Simulation summary

According to HSE06, cubic Zn₈TeSe₇ in F4̄3m has a BTE-calculated a-axis lattice thermal conductivity κL at T = 300 K at the HSE06 level of 12.72 W/mK, a lattice thermal conductivity κb at 300 K from HSE06 BTE calculations of 12.72 W/mK, a κL,c (300 K, BTE, HSE06) of 12.72 W/mK, a MFP below which phonons contribute 50% of κ_lat at 300 K (HSE06, BTE) of 128.1 nm, an average lattice thermal conductivity without isotope scattering at 300 K from the Boltzmann transport equation using HSE06 of 13.31 W/mK and a 4-phonon scattering normalised by total scattering for heat-transporting modes at 300 K (phonon Boltzmann equation, HSE06 hybrid DFT) of 13.9 %.